[r2SCAN+rVV10] AlCuS₄Sn in P4₁22, #91: cell volume (28 atoms) = 525.0 Å³, volume per atom = 18.75 Å³
[PBE+D3] aluminium trichloride (AlCl₃) in C2/m, #12: unit cell volume = 359.5 Å³, number of atoms in the cell = 16, volume per atom = 22.47 Å³
[EAM (force field)] Ag₃Pt₂Ti₃ in R3̄m, #166: unit cell volume (hexagonal axes, 24 atoms) = 396.4 Å³
[DFT-HSE06] AlCZr₃ in Pm3̄m, #221: unit cell volume = 91.20 Å³, number of atoms in the cell = 5
[DFT-PBEsol] magnesium dicarbide (MgC₂) in P4₂/mnm, #136: unit-cell volume = 75.49 Å³, number of formula units Z = 2
[mBEEF] AsBaRu in P4/nmm, #129: cell volume V (Z = 2) = 174.3 Å³
[DFT-r2SCAN] BaLaPd10 in Pmmm: volume of the conventional unit cell = 226.7 Å³, number of formula units Z = 1, volume per atom = 18.89 Å³
[DFT-HSE06] ClO₂Rb in C2/c, #15: cell volume V (Z = 4) = 398.8 Å³
[DFT-r2SCAN] AuMg in I4₁/amd, #141: unit-cell volume = 420.0 Å³, number of atoms in the cell = 24
[r2SCAN+U] Ca₇Cu₇F₃₂KY in P2, #3: cell volume = 617.8 Å³, number of formula units Z = 1, volume per atom = 12.87 Å³
[DFT-PBEsol] CoO₂Pt delafossite: volume of the unit cell (hexagonal axes, Z = 3) = 121.0 Å³
[DFT-r2SCAN] Hf3Ru5B2 in P4/mbm: unit cell volume = 277.8 Å³, number of atoms in the cell = 20